Simulation summary

formula	space group	method	result	measured
P4S3	Pnma, No. 62	r²SCAN+rVV10, harmonic	phonon ω_max (r2SCAN+vdW) 488 cm⁻¹; lattice vibrational entropy at T = 298 K calculated with vdW-corrected r2SCAN 195.3 J/(mol K); largest imaginary phonon frequency from dispersion-corrected r2SCAN (given as negative, 0 if none) 0 cm⁻¹	P4S3 (A): standard entropy 48.6 cal/(mol K) (298 K)
BiInPd2Zr2	I-42d, No. 122	r2SCAN	phonon entropy at 50 K 23.4 J/(mol K); phonon entropy at 100 K 78.6 J/(mol K); phonon entropy at 200 K 164.4 J/(mol K); phonon entropy at 298 K 220.8 J/(mol K); phonon entropy at 600 K 322.8 J/(mol K); phonon entropy at 1000 K 399.0 J/(mol K)	-